DFT results

Task: estimate the r2SCAN meta-GGA result for Y2CTe [P63/mmc, No. 194].
Answer: E_hull 0.0 meV atom⁻¹, atomization energy per atom 5.62 eV per atom, DOS(EF) 0.09 per eV per atom, bare Sommerfeld coefficient 0.84 mJ/(mol K²), ρ_calc 5.87 g/cc and DFT+SOC formation energy -1.088 eV per atom

Task: estimate the r2SCAN meta-GGA result for ZrMg8 [I4/mmm, No. 139].
Answer: E_hull 48 meV atom⁻¹, atomization energy per atom 2.11 eV per atom, DOS(EF) 0.55 per eV per atom, bare Sommerfeld coefficient 11.61 mJ/(mol K²) and ρ_calc 2.37 g/cc

Task: estimate the r2SCAN meta-GGA result for PdNi8Fe2 [C2/m, No. 12].
Answer: E_hull 60 meV atom⁻¹, atomization energy per atom 4.65 eV per atom, DOS(EF) 0.83 per eV per atom, bare Sommerfeld coefficient 21.6 mJ/(mol K²) and ρ_calc 9.25 g/cc

Task: estimate the r2SCAN meta-GGA result for TaMoPt6 [Pmm2].
Answer: E_hull 13 meV atom⁻¹, atomization energy per atom 6.50 eV per atom, DOS(EF) 0.51 per eV per atom, bare Sommerfeld coefficient 9.68 mJ/(mol K²), ρ_calc 19.52 g/cc and DFT+SOC formation energy -0.523 eV per atom

Q: What does r2SCAN+rVV10 give for WTa2Se6 [C2/m, No. 12]?
A: The E_hull is 61 meV atom⁻¹, the atomization energy per atom is 5.36 eV per atom, the DOS(EF) is 0.28 per eV per atom, the bare Sommerfeld coefficient is 5.94 mJ/(mol K²), the ρ_calc is 8.55 g/cc and the DFT+SOC formation energy is -0.763 eV per atom.

Task: estimate the r2SCAN meta-GGA result for Ga4ZnLa5 [P4/mmm, No. 123].
Answer: E_hull 59 meV atom⁻¹, atomization energy per atom 3.81 eV per atom, DOS(EF) 0.76 per eV per atom, bare Sommerfeld coefficient 17.9 mJ/(mol K²) and ρ_calc 6.44 g/cc

Q: What does r2SCAN+rVV10 give for In4CeNaS8 [R3m, No. 160]?
A: The E_hull is 90 meV atom⁻¹, the atomization energy per atom is 3.99 eV per atom, the DOS(EF) is 0.25 per eV per atom, the bare Sommerfeld coefficient is 8.3 mJ/(mol K²) and the ρ_calc is 4.25 g/cc.

Task: estimate the r2SCAN meta-GGA result for ScZr2Pt [Immm].
Answer: E_hull 127 meV atom⁻¹, atomization energy per atom 5.88 eV per atom, DOS(EF) 0.62 per eV per atom, bare Sommerfeld coefficient 5.88 mJ/(mol K²), ρ_calc 8.64 g/cc and DFT+SOC formation energy -0.602 eV per atom

Q: What does r2SCAN+rVV10 give for GaLa6Te5 [C2/m, No. 12]?
A: The E_hull is 0.0 meV atom⁻¹, the atomization energy per atom is 5.09 eV per atom, the DOS(EF) is 0.50 per eV per atom, the bare Sommerfeld coefficient is 14.0 mJ/(mol K²), the ρ_calc is 6.36 g/cc and the DFT+SOC formation energy is -1.676 eV per atom.

Task: estimate the r2SCAN meta-GGA result for Sc12MoC7 [R-3].
Answer: E_hull 38 meV atom⁻¹, atomization energy per atom 5.90 eV per atom, DOS(EF) 0.54 per eV per atom, bare Sommerfeld coefficient 25.2 mJ/(mol K²) and ρ_calc 3.68 g/cc

Q: What does r2SCAN meta-GGA give for Pt4NiLa2Sb3 [P-4m2, No. 115]?
A: The E_hull is 52 meV atom⁻¹, the atomization energy per atom is 5.18 eV per atom, the DOS(EF) is 0.49 per eV per atom, the bare Sommerfeld coefficient is 11.6 mJ/(mol K²), the ρ_calc is 11.38 g/cc and the DFT+SOC formation energy is -0.867 eV per atom.

Q: What does r2SCAN meta-GGA give for MnCr2GeN [Pmm2, No. 25]?
A: The E_hull is 79 meV atom⁻¹, the atomization energy per atom is 4.10 eV per atom, the DOS(EF) is 0.42 per eV per atom, the bare Sommerfeld coefficient is 4.90 mJ/(mol K²) and the ρ_calc is 6.38 g/cc.